When Ba5Ir2O9 (space group P321) is calculated with r²SCAN, the u_rms of Ba along c at 298 K is 0.091 angstrom, the u_rms of Ba perpendicular to c at 298 K is 0.097 angstrom, the u_rms of Ir along c at 298 K is 0.060 angstrom, the u_rms of Ir perpendicular to c at 298 K is 0.068 angstrom, the u_rms of O along c at 298 K is 0.091 angstrom and the u_rms of O perpendicular to c at 298 K is 0.096 angstrom.
When scandium tellurate (Sc2TeO6) (space group P321) is calculated with r²SCAN, the u_rms of Sc along c at 298 K is 0.067 angstrom, the u_rms of Sc perpendicular to c at 298 K is 0.067 angstrom, the u_rms of Te along c at 298 K is 0.059 angstrom, the u_rms of Te perpendicular to c at 298 K is 0.054 angstrom, the u_rms of O along c at 298 K is 0.079 angstrom and the u_rms of O perpendicular to c at 298 K is 0.076 angstrom.
We ran r²SCAN on NaBH4 (space group Pnma) and found that its square root of the a-axis mean-square displacement of Na at 298 K is 0.165 angstrom, its rms displacement u_rms of Na along [010] at T = 298 K is 0.167 angstrom, its u_rms of Na along c at 298 K is 0.172 angstrom, its square root of the a-axis mean-square displacement of B at 298 K is 0.144 angstrom, its rms displacement u_rms of B along [010] at T = 298 K is 0.144 angstrom and its u_rms of B along c at 298 K is 0.146 angstrom.
We ran r²SCAN on SmPS4 (space group I41/acd) and found that its u_rms of Sm along c at 298 K is 0.091 angstrom, its u_rms of Sm perpendicular to c at 298 K is 0.102 angstrom, its u_rms of P along c at 298 K is 0.087 angstrom, its u_rms of P perpendicular to c at 298 K is 0.097 angstrom, its u_rms of S along c at 298 K is 0.108 angstrom and its u_rms of S perpendicular to c at 298 K is 0.114 angstrom.
When VSrHTeO6 (space group P21/c) is calculated with r²SCAN, the square root of the a-axis mean-square displacement of H at 298 K is 0.194 angstrom, the rms displacement u_rms of H along [010] at T = 298 K is 0.142 angstrom, the u_rms of H along c at 298 K is 0.158 angstrom, the square root of the a-axis mean-square displacement of Te at 298 K is 0.090 angstrom, the rms displacement u_rms of Te along [010] at T = 298 K is 0.089 angstrom and the u_rms of Te along c at 298 K is 0.109 angstrom.
When HfCaLi2F8 (space group I-4) is calculated with r²SCAN, the u_rms of Li along c at 298 K is 0.131 angstrom, the u_rms of Li perpendicular to c at 298 K is 0.106 angstrom, the u_rms of Ca along c at 298 K is 0.079 angstrom, the u_rms of Ca perpendicular to c at 298 K is 0.090 angstrom, the u_rms of Hf along c at 298 K is 0.070 angstrom and the u_rms of Hf perpendicular to c at 298 K is 0.077 angstrom.
We ran r²SCAN+rVV10 on PbAlO2H2F3 (space group P-1) and found that its square root of the a-axis mean-square displacement of F at 298 K is 0.106 angstrom, its rms displacement u_rms of F along [010] at T = 298 K is 0.138 angstrom and its u_rms of F along c at 298 K is 0.123 angstrom.
We ran r²SCAN on SrAg2TiF8 (space group P2/m) and found that its square root of the a-axis mean-square displacement of Ag at 298 K is 0.197 angstrom, its rms displacement u_rms of Ag along [010] at T = 298 K is 0.125 angstrom, its u_rms of Ag along c at 298 K is 0.126 angstrom, its square root of the a-axis mean-square displacement of Sr at 298 K is 0.154 angstrom, its rms displacement u_rms of Sr along [010] at T = 298 K is 0.099 angstrom and its u_rms of Sr along c at 298 K is 0.140 angstrom.